## cubic Ba2TiFeO6 (Fm-3m, No. 225)
DFT (r2SCAN) results
unit cell volume (Z = 4): 500.8 Å³

## monoclinic ScNbO4 (C2/m, No. 12)
DFT (r2SCAN) results
unit cell volume (Z = 4): 328.9 Å³
volume per atom: 13.71 Å³

## Al (Fm-3m)
optB88-vdW results
unit cell volume (4 atoms): 68.27 Å³

## orthorhombic FeOCl (Pmmn, No. 59)
rVV10 results
unit cell volume: 97.32 Å³
number of formula units Z: 2

## Ca4BiBr5 (Cmmm)
r²SCAN+rVV10 results
unit cell volume (Z = 2): 657.4 Å³

## tetragonal CaOsPtSi2 (I-4m2, No. 119)
MS1 results
unit cell volume: 168.1 Å³
number of formula units Z: 2

## monoclinic LiV2O5 (Cm, No. 8)
r²SCAN+U results
unit cell volume (16 atoms): 194.2 Å³
volume per atom: 12.14 Å³

## monoclinic V2O5 (Cm, No. 8)
WC results
unit cell volume (Z = 6): 501.4 Å³

## tetragonal Y5Ru4Rh (P4/mmm, No. 123)
DFT (r2SCAN) results
unit cell volume (10 atoms): 195.8 Å³

## Cu2Ag (P-3m1)
DFT (PBEsol) results
unit cell volume: 79.28 Å³
number of atoms in the cell: 6

## monoclinic NbP2 (C2/m, No. 12)
PET-MAD-S 1.6 (machine-learned potential) results
unit cell volume (12 atoms): 193.3 Å³

## Nb2CAs MAX phase (P63/mmc)
DFT (PBEsol) results
unit cell volume (Z = 2): 112.2 Å³

## monoclinic Ca2IrRhGa (C2, No. 5)
HSE12s results
unit cell volume (Z = 2): 203.6 Å³

## MoSe2 (Pa-3)
DFT (PBEsol) results
unit cell volume: 237.0 Å³
number of formula units Z: 4

## TaNb2Mo3 (P4/mmm)
TPSS results
unit cell volume (Z = 1): 99.75 Å³

## Y4MgAg3 (Pmmm)
DFT (r2SCAN) results
unit cell volume (8 atoms): 197.0 Å³

## TiTa3PbB4 (Immm)
DFT (r2SCAN) results
unit cell volume (Z = 4): 473.8 Å³

## monoclinic Zr4Ni2In5 (P2/m, No. 10)
DFT (r2SCAN) results
unit cell volume (Z = 1): 223.5 Å³

## trigonal K3Bi2ScS6 (P-3m1, No. 164)
r²SCAN+rVV10 results
unit cell volume (Z = 1): 304.7 Å³
volume per atom: 25.39 Å³

## orthorhombic V11Mo (Immm, No. 71)
DFT (r2SCAN) results
unit cell volume: 322.5 Å³
number of formula units Z: 2

## tetragonal Rb4K2OTe2 (I4/mmm, No. 139)
DFT (r2SCAN) results
unit cell volume (18 atoms): 657.8 Å³
volume per atom: 36.55 Å³

## rhombohedral CaZnBr2 (R-3m, No. 166)
hybrid DFT (HSE06) results
unit cell volume (hexagonal axes, Z = 3): 549.8 Å³
volume per atom: 45.82 Å³

## rhombohedral TiTaC2 (R-3m, No. 166)
DFT (r2SCAN) results
unit cell volume (hexagonal axes, Z = 3): 127.7 Å³

## monoclinic Sr3Ce2HfAs6 (C2/m, No. 12)
r²SCAN+rVV10 results
unit cell volume (Z = 2): 647.5 Å³

## orthorhombic Cs2TlCl3 (Immm, No. 71)
DFT-LDA results
unit cell volume: 427.0 Å³
number of atoms in the cell: 12

## tetragonal RbTl2F3 (I4/mmm, No. 139)
r²SCAN+rVV10 results
unit cell volume (Z = 2): 254.5 Å³

## rhombohedral YZnAsO (R-3m, No. 166)
DFT (r2SCAN) results
unit cell volume (hexagonal axes, Z = 6): 417.8 Å³

## monoclinic Ir2Cu3 (C2/m, No. 12)
DFT (PBEsol) results
unit cell volume (Z = 2): 127.2 Å³

## monoclinic Sr2AgAuO4 (C2/m, No. 12)
hybrid DFT (HSE06) results
unit cell volume: 250.6 Å³
number of formula units Z: 2
volume per atom: 15.66 Å³

## trirutile MgTa2O6
SevenNet-l3i5 (machine-learned potential) results
unit cell volume: 211.7 Å³
number of formula units Z: 2

## trigonal Cd2SSe (P3m1, No. 156)
DFT (PBE) results
unit cell volume (4 atoms): 112.0 Å³

## C14 Laves phase TiFe2 (P63/mmc)
DFT (PBE) results
unit cell volume (Z = 4): 152.9 Å³